monoclinic AlMgGeN3 (space group P2_1) was studied in DFT (r2SCAN), where its formation energy per atom equals -1.03 eV/atom.

Within hybrid DFT (HSE06), Cr incorporated on the Ti site in amorphous titanium-oxygen (33.3 at.% Ti and 66.7 at.% O) (mean of the individual site values) (remark: this method failed its lab check; a learned potential made the glass) is found to have a transition level ε(1+/0) measured from the VBM of 1.70 eV, a transition level ε(1+/0) measured down from the CBM of 2.54 eV, a transition level ε(0/1-) measured from the VBM of 2.00 eV and a transition level ε(0/1-) measured down from the CBM of 2.24 eV.

rhombohedral MnPSe3 (manganese phosphorus triselenide) (space group R-3) (evaluated at temperature T = 300 K) was studied in r2SCAN+rVV10, where its upper cut-off frequency enclosing 50% of the integrated spectral thermal conductivity κ(ω) equals 42 cm⁻¹ and its upper cut-off frequency enclosing 90% of the integrated spectral thermal conductivity κ(ω) equals 81 cm⁻¹.

Within DFT (r2SCAN), tetragonal Pd3NiY2Ge4 (space group P-4m2) is found to have an interband ε2 at 0.5 eV of 53, an interband ε2 at 0.75 eV of 32, an interband ε2 at 1 eV of 27, an interband ε2 at 1.25 eV of 21, an interband ε2 at 1.5 eV of 21 and an interband ε2 at 2 eV of 10.

Electron carriers in rhombohedral BiSbTe3 (space group R3m) was studied in HSE06+SOC, where its peak thermoelectric power factor per relaxation time at 600 K for a thermopower magnitude of 100 μV/K or more equals 10 ×10¹⁰ W/(m K² s) and its peak thermoelectric power factor per relaxation time at 900 K for a thermopower magnitude of 100 μV/K or more equals 15 ×10¹⁰ W/(m K² s).

Within hybrid DFT (HSE06), Sr3MnTiO7 (space group I4mm) is found to have a largest magnitude of the magnetisation integrated over one Mn-centred atomic sphere of 2.60 Bohr magnetons.

Within hybrid DFT (HSE06), ScAlO3 (space group R3c) (remark: without LO-TO splitting) is found to have a highest Γ-point phonon frequency of 720 cm⁻¹.

Within r2SCAN+U, rhombohedral MoV2HfO6 (space group R3) is found to have a K/G of 2.84, a longitudinal wave velocity of 6.44 km s⁻¹, a shear sound velocity of 3.15 km s⁻¹, a Debye velocity of 3.54 km s⁻¹, a Debye temperature θD of 468 K and a minimal lattice thermal conductivity (k_min) of 1.4 W/(m·K).

Within DFT (r2SCAN), La2ScPd4Ga3 (space group P-4m2) is found to have a formation energy per atom of -0.87 eV/atom.

Within RPA@r2SCAN, orthorhombic CoMoW (space group Imm2) (remark: doubtful: it includes the strain energy of another functional's geometry) is found to have a formation energy per atom of 0.34 eV/atom.

Within r2SCAN with HSE06 band edges, interstitial Ga in hexagonal Ga2S3 (space group P61) (in the growth that favours it most) is found to have an E_f(q = -3, EF = E_VBM) of 11.75 eV.

Mobile holes (h⁺) in rhombohedral Sr2MgB2O6 (space group R-3m) was studied in HSE06+SOC, where its thermoelectric power at 600 K and a carrier density of 1e+18 cm⁻³ equals 640 μV K⁻¹, its thermoelectric power at 600 K and a carrier density of 1e+19 cm⁻³ equals 442 μV K⁻¹, its thermoelectric power at 600 K and a carrier density of 1e+20 cm⁻³ equals 249 μV K⁻¹ and its thermoelectric power at 600 K and a carrier density of 1e+21 cm⁻³ equals 93 μV K⁻¹.

Within r2SCAN+rVV10, monoclinic InRbP2S7 (space group C2) is found to have a magnitude of the In quadrupole coupling constant of 46.8 MHz, an In NQR frequency ν_NQR (highest line) of 7.69 MHz, a zz component of the P electric-field-gradient tensor in its principal axis system of 3.32 ×10²¹ V/m² and a P-site field-gradient asymmetry parameter of 0.22.

rhombohedral Ge(SO4)2 (germanium(IV) sulfate) (space group R3) was studied in DFT (r2SCAN), where its number of electrons in occupied 4s states per Ge atom equals 0.6, its centroid of the occupied Ge 4s PDOS (E_VBM = 0) equals -10.47 eV, its number of electrons in occupied 4p states per Ge atom equals 1.1, its centroid of the occupied Ge 4p PDOS (E_VBM = 0) equals -7.67 eV, its number of electrons in occupied 3p states per S atom equals 1.3 and its centroid of the occupied S 3p PDOS (E_VBM = 0) equals -6.26 eV.

Within DFT (r2SCAN), Sr4ScTi3O12 (space group Im-3m) is found to have a B0 of 173 GPa.

monoclinic Cm2O2(SO4) (space group C2/c) was studied in r2SCAN shifted to the HSE06 gap, where its refractive index at 589 nm normal to the bc plane equals 1.90, its real part of the refractive index for E ∥ c at 589 nm equals 1.94 and its refractive index at 589 nm for light polarized along b equals 1.94.

Within DFT (r2SCAN), tetragonal Zr2Nd2O5S2 (space group I4/mmm) is found to have a valence-band hole effective mass within the ab plane of 0.48 m_e.

Within DFT (r2SCAN), Sc2ZrZnC (space group P4/mmm) is found to have a σ_abs/V for a small spherical nanoparticle in water at λ = 400–700 nm of 13 μm²/μm³ and a σ_abs/V for a small spherical nanoparticle in water at λ = 700–1350 nm of 5.1 μm²/μm³.

RbAgBiBr6 (space group C2) was studied in r2SCAN+rVV10 shifted to the HSE06 gap, where its calculated offset of the absorption onset above the band gap equals 0.13 eV, its direct optical absorption onset E_onset at 10 μm⁻¹ equals 1.31 eV, its direct contribution to the absorption coefficient at 589 nm equals 14 per μm and its η_max of an ideal 0.5 μm thick solar cell (direct transitions only) equals 22.8 %.

Within DFT (r2SCAN), cubic IrV6Ge (space group Pm-3) is found to have an unscreened Drude plasma energy of 2.96 eV, a ħω of the lowest plasmon of 22.26 eV, a plasmonic quality factor −ε1/ε2 at 633 nm of 0.15, a solar absorptance at zero transmittance of 34 %, a visible transmittance T_vis at a film thickness of 10 nm of 12 % and an interband ε2 averaged over 800–2500 nm of 60.

The neutral N vacancy in tetragonal In2Ca4N (space group I4_1/amd) (at the N-rich extreme) was studied in DFT (r2SCAN), where its unrelaxed formation energy E_f equals 3.54 eV.

Within DFT (r2SCAN), orthorhombic AlCuPd4 (space group Cmmm) is found to have an ε′(633 nm) of -9.1 and an ε2 at 633 nm of 16.

Within DFT (r2SCAN), monoclinic Zn4Au2Sc3 (space group C2/m) is found to have an unscreened Drude plasma energy of 4.41 eV, a lowest bare plasma energy over all polarisations of 3.60 eV, a ħω of the lowest plasmon of 12.41 eV, a plasmonic quality factor −ε1/ε2 at 633 nm of 0.39, a solar absorptance at zero transmittance of 40 % and a visible transmittance T_vis at a film thickness of 10 nm of 34 %.

Within HSE06+SOC, electron carriers in rhombohedral CuGePS (space group R3m) is found to have a peak thermoelectric power factor per relaxation time at 600 K for a thermopower magnitude of 100 μV/K or more of 37 ×10¹⁰ W/(m K² s).